Computed values

| Formula | Space group | Case | Theory | Remark | Result |
|---|---|---|---|---|---|
| Zn3CdS3Te | Cm, no. 8 | - | r2SCAN | - | lowest optical phonon at the zone centre (negative if imaginary) 30.92 cm⁻¹ |
| Ga2Cs2BrCl5 | P1, no. 1 | (001)-plane biaxial strain: +1% | PBEsol | - | lowest optical phonon at the zone centre (negative if imaginary) 29.91 cm⁻¹; mean electronic relative permittivity 2.786; long-wavelength refractive index (mean over directions) 1.669 |
| Ga4Se3S | P6_3mc, no. 186 | - | r2SCAN+D3(BJ) | - | lowest optical phonon at the zone centre (negative if imaginary) 12.52 cm⁻¹ |
| Zn5SeTe4 | R3m, no. 160 | - | Stillinger-Weber (force field) | - | lowest optical phonon at the zone centre (negative if imaginary) 36.15 cm⁻¹ |
| RhLiCs2F6 | P-3m1, no. 164 | - | optB88-vdW | - | lowest optical phonon at the zone centre (negative if imaginary) 55.68 cm⁻¹ |
| Sr2CaAl | P4/mmm | - | MACE-MPA-0 (machine-learned potential) | - | lowest optical phonon at the zone centre (negative if imaginary) 73.48 cm⁻¹ |
| Hg5SSe4 | I-4m2, no. 119 | - | PBEsol | metallic, and in good metals electrons carry most of the heat; the lattice part leaves out scattering by electrons, so may be too high | lowest optical phonon at the zone centre (negative if imaginary) 17.77 cm⁻¹; mean lattice thermal conductivity at 300 K 0.885 W/(m K); lattice thermal conductivity across the c axis at 300 K 0.920 W/(m K); mean lattice thermal conductivity at 300 K with a single isotope of each element 0.888 W/(m K) |
| CoFeSrSi2 | I-4m2, no. 119 | (001) biaxial strain, ε_∥ = +2.25%, ε_⊥ = 0 | r2SCAN | - | lowest optical phonon at the zone centre (negative if imaginary) 138.3 cm⁻¹ |
| BiZn2Sr2SbF2 | P4mm, no. 99 | - | PBEsol | - | lowest optical phonon at the zone centre (negative if imaginary) 32.35 cm⁻¹ |
| Sn5GeSi4C2 | Cm | -1% biaxial strain in the (001) plane | PBEsol | - | lowest optical phonon at the zone centre (negative if imaginary) 52.51 cm⁻¹ |
| Zr2NaSbTe2 | R-3m, no. 166 | - | MACE-MPA-0 (machine-learned potential) | - | lowest optical phonon at the zone centre (negative if imaginary) 69.18 cm⁻¹ |
| PtPd2V | P4/mmm, no. 123 | - | SevenNet-l3i5 (machine-learned potential) | - | lowest optical phonon at the zone centre (negative if imaginary) 58.03 cm⁻¹ |